Calculated properties

[r2SCAN+rVV10] Cs3TaCl7 in #127: sizes of spin moments (with spin-orbit coupling, Ta) = 0.51 μB, net spin moment (with spin-orbit coupling) = 0.95 μB per formula unit
[EAM (force field)] TaPt2Ni in #139 (remark: doubtful: it relaxed to a cell whose proportions differ from the given one's by over 8%): bulk modulus = 213 GPa
[r2SCAN+D3(BJ)] InSbSeTe2 in #160, under an applied pressure of 4 GPa: change in volume = -8.918 %
[r2SCAN] Sr2Si in P63/mmc: mean Bader charge (Sr) = 1.23 e, mean Bader charge (Si) = -2.47 e
[r2SCAN+U] vanadium(IV) oxide in #15, temperature: 300 K: cubic forces at classical thermal displacements percent of harmonic = 16, four phonon percent of heat carrying phonons scattering = 3, tunnelling percent of conductivity = 2
[r2SCAN] Co3Ga2Al in P4/mmm: net magnetic moment = 0.00 μB per atom
[LDA] MgZnSn2O6 in #44 (remark: doubtful): hole mass (harmonic mean over directions) = 1.351 m_e
[r2SCAN] WMo2CrC4 in #25, 67% unlike-species pairs, Pmm2 ordering: calculated band gap = 0.00 eV
[r2SCAN+rVV10] melt-quenched amorphous La-Hf-O (cation ratio La:Hf = 92:8) (remark: a learned potential made the glass): harmonic heat capacity (100 K) = 0.170 J/(g K), harmonic heat capacity (150 K) = 0.237 J/(g K), harmonic heat capacity (200 K) = 0.280 J/(g K), harmonic heat capacity (250 K) = 0.307 J/(g K), harmonic heat capacity (300 K) = 0.326 J/(g K), harmonic heat capacity (400 K) = 0.347 J/(g K)
[HSE06] MgNi2Al in #123: lowest optical phonon at the zone centre (negative if imaginary) = 161.9 cm⁻¹
[r2SCAN] Sr3MgIrO6(10-11) surface in #167, terminated by Sr over O and, on the other side, terminated by O over SrMg: mean surface energy = 1.26 J/m², mean tensile surface stress averaged over directions = 0.5 N/m
[PBEsol] NaLiCaBr4 in #8 (remark: doubtful): volume = 28.1 Å³ per atom